Calculated properties

Crystal & Symmetry & Functional & Result \\
\hline
NaNpO$_{3}$ & Cc & r2SCAN+U & unit cell volume (Z = 4) 287.2 Å³ \\
CaFeLiO$_{3}$ & C2 & r2SCAN & cell volume V (12 atoms) 133.4 Å³; volume per atom 11.12 Å³ \\
Hf$_{2}$O$_{6}$PbSr & Pmm2 & LAK & unit cell volume (Z = 1) 143.0 Å³ \\
Ga$_{2}$Zr & P6/mmm & rMS-RPBEl & unit-cell volume (3 atoms) 53.02 Å³ \\
Cu$_{2}$NiSi & I-4m2 & r2SCAN & unit cell volume (Z = 2) 89.07 Å³ \\
CuLi$_{11}$Nb$_{4}$O$_{48}$Te$_{8}$Zr$_{4}$ & P1 & r2SCANh & volume of the conventional unit cell (76 atoms) 834.5 Å³; volume per atom 10.98 Å³ \\
Ag$_{3}$Al$_{2}$Co$_{2}$ & C2/m & MACE-MPA-0 (machine-learned potential) & unit cell volume 205.7 Å³; number of formula units Z 2 \\
Cd6Te5Se & Cm & bond-order (force field) & unit cell volume (24 atoms) 789.4 Å³; volume per atom 32.89 Å³ \\
Bi$_{2}$Cs$_{2}$InNa & Ibam & r2SCAN+rVV10 & cell volume V 972.5 Å³; number of formula units Z 4 \\
BGe$_{2}$Nb & P3m1 & r2SCAN & cell volume 68.68 Å³; number of atoms in the cell 4; volume per atom 17.17 Å³ \\
In$_{6}$N$_{8}$SiZn & Pm & PBEsol & unit cell volume 230.0 Å³; number of atoms in the cell 16 \\
MoNNb & Pmn2$_{1}$ & r2SCAN & volume of the unit cell (6 atoms) 76.58 Å³ \\